DFT results

SnWO4 (space group P21/c) was studied in DFT (r2SCAN), where its hull distance equals 26 meV/atom, its atomisation energy per atom equals 5.76 eV atom⁻¹, its ρ equals 6.94 g/cm³ and its ΔHf (incl. SOC) equals -1.984 eV atom⁻¹. Measurements on SnWO4 (phase not stated) find a formation enthalpy of -1163 kJ/mol, or -2.009 eV/atom (298 K).
Within DFT (r2SCAN), the (101) facet of Co₆Ca₂P₅ (space group I4/mmm) (Co termination above P, P, Co and Ca) is found to have an average surface stress (fxx + fyy)/2 (positive in tension) of 0.0 N/m.
Within Meep, on r2SCAN+rVV10, IrTe3 (space group P21/c) (gap: own, wavelength: 365, period: 100, width: 30, height: 150) is found to have a polarization extinction ratio (PER) of the wire grid at 365 nm of 41.2 dB and a 365 nm transmittance as a wire-grid polarizer of 63 %.
Within r2SCAN with HSE06 band edges, a substitutional lithium impurity at the strontium site in ordered Ba₀.₇₅Sr₀.₂₅O (space group Cmmm) (growth conditions most conducive to defect formation) (remark: further charges may be stable) is found to have a defect formation energy at the valence band maximum (q = +1) of 1.51 eV and a defect formation energy at the valence band maximum (q = -1) of 2.19 eV.
Within r2SCAN with HSE06's shift, glassy Si₀.₆₉Zr₀.₁₅Y₀.₀₉B₀.₀₇O₁.₉₂ (remark: a learned potential made the glass) is found to have a calculated optical band gap Eg from the Tauc plot of 6.075 eV and a refractive index at a wavelength of 633 nm of 1.628.
CoU2F10·8H2O (space group P21/c) was studied in r2SCAN+U+rVV10, where its magnitude of the Co spin magnetic moment with spin-orbit coupling equals 2.65 Bohr magnetons, its magnitude of the U spin magnetic moment with spin-orbit coupling equals 1.58 Bohr magnetons and its total spin magnetic moment with spin-orbit coupling equals 3.00 μB per formula unit.
Within DFT (r2SCAN), AlPdIrMg (space group F4̄3m) is found to have a Drude plasma frequency of 6.21 eV, an RMS Fermi velocity of 7.94 ×10⁵ m/s and a λ × ρ0 of 11.3 ×10⁻¹⁶ Ω m².
Ga₄Rh₅La₂ (space group Fmmm) was studied in DFT (r2SCAN), where its Ga 4s orbital occupancy per atom equals 1.1, its occupied Ga 4s band centre relative to EF equals -6.86 eV, its Ga 4p orbital occupancy per atom equals 2.0 and its occupied Ga 4p band centre relative to EF equals -2.97 eV.